Simulation summary

Mg2Cr2O7 [C2/m], spins up-up-down
functional: DFT (PBEsol)
largest on-site spin moment: 0.941 μB
ΔE relative to the FM-initialised state: -1.134 meV per Cr atom

monoclinic O8 Rh1 S1 Se1 [Cm, monoclinic], at 8 gigapascals
functional: rev-vdW-DF2
largest on-site spin moment: 0.524 μB

cubic Au1 Sb1 Sr2 [Fm-3m, cubic], neutral missing Au atom (VAu), simulation box of 32 atoms
functional: HSE06 hybrid DFT
largest on-site spin moment: 0.033 μB

orthorhombic Mg2 O3 V1 [Immm, orthorhombic], uniaxial strain ε = -1% along [010]
functional: r2SCAN meta-GGA
largest on-site spin moment: 2.516 μB
energy relative to the unstrained structure: 1.070 meV per atom
uniaxial stress σ (positive in tension): -3.472 GPa

monoclinic Cl6 Mn1 Rh1 [C2, monoclinic], all spins aligned parallel
functional: DFT-LDA
largest on-site spin moment: 3.655 μB

GdSc3In2N6 [P3m1]
functional: DFT (PBEsol)
largest on-site spin moment: 6.778 μB

wolframite-type ScNbO4 [P2/c], Re substituting for Nb, 25% Re
functional: HSE06 hybrid DFT
remark: doubtful
largest on-site spin moment: 1.056 μB

rhombohedral F6 Ni1 Sn1 [R-3, rhombohedral]
functional: vdW-DF-C09
remark: doubtful: it relaxed to a cell whose proportions differ from the given one's by over 8%
largest on-site spin moment: 1.662 μB

NaGdSe2 [R-3m]
functional: MVS
largest on-site spin moment: 6.762 μB

Ag2MnCr2S6 [C2/m]
functional: PBEsol+SOC
largest on-site spin moment: 3.061 μB
maximum absolute local orbital moment: 0.026 μB

SrCuO6I [P312], +1.5% uniaxial strain along [1-100], other dimensions held
functional: AM05
largest on-site spin moment: 0.000 μB

Hf3VO8 [P-4m2]
functional: DFT (PBEsol)
largest on-site spin moment: 1.044 μB